Simulation summary

With PET-OMat (a learned potential that was trained on PBE), at its own relaxed structure and not DFT's, we obtain for antimony trifluoride (SbF$_3$) in Ama2 a unit-cell volume of 281.6 Å³, a number of formula units Z of 4 and a volume per atom of 17.60 Å³.

Calculations on ZnGa$_4$As$_4$S in R3m with GGA-PBEsol yield a cell volume (hexagonal axes) of 662.0 Å³ and a number of formula units Z of 3.

With GGA-PBEsol, we obtain for zincblende zinc selenide in F-43m a cell volume V of 179.5 Å³ and a number of atoms in the cell of 8.

Calculations on MgZnS$_2$ in Pmn2$_1$ with PET-OMat-S+D3(BJ) (machine-learned potential) yield a volume of the conventional unit cell of 169.7 Å³ and a number of formula units Z of 2.